Computed values

Calculations on Ag3Zn5 (Cmmm) with DFT-r2SCAN yield a lightness (L*) of 90, a CIE a* of 1, a b* of 1 and a C* of 1.